DFT results

Compound & Symmetry & System & Method & Remark & Result \\
\hline
HfTiFeIr & F-43m, cubic & - & MACE-MPA-0 (machine-learned potential) & - & ΔEf -0.63 eV atom⁻¹ \\
CsHg2AlSe4 & I222, orthorhombic & - & r2SCAN+rVV10 & - & density of states effective mass for electrons 0.28 m₀; NC (300 K) 3.7e+18 cm^-3; spacing of the two lowest CBs 2.35 eV; hole eff. mass 2.2 m₀; effective hole mass for density of states calculations 2.2 m₀; 300 K effective density of valence-band states NV 8e+19 cm^-3 \\
NbW3 & Immm, orthorhombic & at a pressure of 2 GPa & r2SCAN & - & d_max from W to its first coordination shell 2.783 angstrom; ΔV/V0 -0.700 % \\
SiGe(110)/MgAg interface & - & - & r2SCAN & - & interfacial energy per unit area (γ_int) 0.73 J m⁻² \\
Ba2GaSnSe5 & Cmc2_1, orthorhombic & - & HSE06 & - & computed band gap Eg 0.00 eV \\
RhPtSn & P6_3/mmc, hexagonal & - & r2SCAN & - & N(EF) with SOC 0.35 per eV per atom \\
Ba2CrO4(001) surface & P2_1/c, monoclinic & terminated by Ba over O, pattern: 1 of 2 that end so, from the bulk band edges & HSE06 & - & surface electron affinity 0.02 eV \\
Li3Mn3RhS8 & R-3m, rhombohedral & - & r2SCAN & - & zz component of the Li electric-field-gradient tensor in its principal axis system 0.06 ×10²¹ V/m²; (Vxx − Vyy)/Vzz at the Li site 0.15; Li quadrupolar coupling constant CQ (absolute value) 0.057 MHz; Li NQR frequency ν_NQR (highest line) 0.029 MHz; zz component of the Mn electric-field-gradient tensor in its principal axis system 1.57 ×10²¹ V/m²; (Vxx − Vyy)/Vzz at the Mn site 0.67 \\
Ca2Cu2Sn & C2/c & - & r2SCAN & - & real dielectric function ε1(633 nm) -7.0; imaginary relative permittivity (2nk) at 633 nm 19 \\
Ca2BiAlO6 & P2_1/c, monoclinic & - & r2SCAN & - & density of states effective mass for electrons 0.73 m₀; NC (300 K) 1.6e+19 cm^-3; spacing of the two lowest CBs 0.87 eV; hole eff. mass 4.1 m₀; effective hole mass for density of states calculations 6.8 m₀; 300 K effective density of valence-band states NV 4.4e+20 cm^-3 \\
ThRu4As12 & Im-3, cubic & - & r2SCAN & - & volume per atom 18.3 Å³/atom \\
PbIn2I2Br2 & C2/m, monoclinic & - & r2SCAN+rVV10 & - & ΔEf -0.70 eV atom⁻¹ \\
La5PtSe4 & I4/mmm, tetragonal & - & r2SCAN+rVV10 & - & Bader partial charge averaged over La sites 1.56 e; Bader partial charge averaged over Pt sites -1.82 e; Bader partial charge averaged over Se sites -1.50 e \\
Sr2NpHfO6 & C2/m, monoclinic & - & r2SCAN+U & - & Hf quadrupolar coupling constant CQ (absolute value) 420 MHz; Hf NQR frequency ν_NQR (highest line) 89.9 MHz \\
YScRu & I4mm, tetragonal & - & r2SCAN & - & ρλ product along the least favorable axis 43.5 ×10⁻¹⁶ Ω m² \\
AgAuIn2Se4 & I-42m, tetragonal & - & r2SCAN+rVV10 & - & zz component of the Ag electric-field-gradient tensor in its principal axis system -3.02 ×10²¹ V/m²; (Vxx − Vyy)/Vzz at the Ag site 0.00; zz component of the In electric-field-gradient tensor in its principal axis system 1.75 ×10²¹ V/m²; (Vxx − Vyy)/Vzz at the In site 0.00; In quadrupolar coupling constant CQ (absolute value) 32.6 MHz; In NQR frequency ν_NQR (highest line) 5.43 MHz \\
K2Pd(OH)6 & R-3 & - & r2SCAN & - & ΔEf -1.18 eV atom⁻¹ \\
AgTaO3/LaGaO3 interface, pseudomorphic on LaGaO3(001) & - & - & a dielectric-dependent hybrid with spin–orbit coupling & - & valence-band offset (AgTaO3 minus LaGaO3) 0.702 eV; computed band gap Eg of AgTaO3 3.266 eV; computed band gap Eg of LaGaO3 5.822 eV \\
AgPd4Se8 & F-43m & - & r2SCAN & - & L* 77; color coordinate a* 0.00; color parameter b* 2; C* 2 \\
Sn2HfSiO8 & Imm2, orthorhombic & - & PET-MAD-S 1.6 (machine-learned potential) & - & minimum optical phonon frequency ω_min at the Γ point (imaginary modes negative) 73.77 cm-1; lattice thermal conductivity at room temperature, averaged over x, y and z 13.01 W/(m·K); orientation-averaged phonon thermal conductivity at room temperature for isotopically pure material 13.23 W/(m·K) \\
amorphous Si79Mg13Al8 oxide & - & - & r2SCAN+rVV10 & a learned potential made the glass & Cahill–Pohl κ_min at room temperature 1.1 W/(m·K); Cahill minimum lattice thermal conductivity κ_min at high temperature 1.3 W/(m·K); longitudinal speed of sound 6.05 km s⁻¹; shear-wave velocity VS 3.69 km s⁻¹ \\
C21H14N2O3 & P21 & - & r2SCAN+rVV10 & - & density of states effective mass for electrons 14 m₀; NC (300 K) 1.2e+21 cm^-3; spacing of the two lowest CBs 0.00 eV; hole eff. mass 26 m₀; effective hole mass for density of states calculations 13 m₀; 300 K effective density of valence-band states NV 1.2e+21 cm^-3 \\
ZnNiPt2O6 & Cmmm, orthorhombic & - & r2SCAN+U & - & compression modulus 228 GPa \\
K2ReH9 & P-62m & electrons & r2SCAN with spin–orbit coupling & - & thermopower at room temperature for a doping level of 1e+18 cm⁻³ -766 μV K⁻¹; thermopower at room temperature for a doping level of 1e+19 cm⁻³ -568 μV K⁻¹; thermopower at room temperature for a doping level of 1e+20 cm⁻³ -369 μV K⁻¹; thermopower at room temperature for a doping level of 1e+21 cm⁻³ -168 μV K⁻¹ \\